* Ca2Ge (Fm-3m), Na substituting for Ca, defect formation energy minimized over growth conditions: r2SCAN with HSE06 band edges (remark: further charges may be stable) formation energy with Fermi level at valence band top (charge 0) 0.89 eV, formation energy with Fermi level at valence band top (charge -1) 1.26 eV
* V2Ni5Ru (Pbam): r²SCAN field gradient Vzz (V) -0.44 ×10²¹ V/m², field gradient's asymmetry (V) 0.91, quadrupole coupling size (V) 0.549 MHz, highest NQR line (V) 0.107 MHz, field gradient Vzz (Ru) -6.73 ×10²¹ V/m², field gradient's asymmetry (Ru) 0.15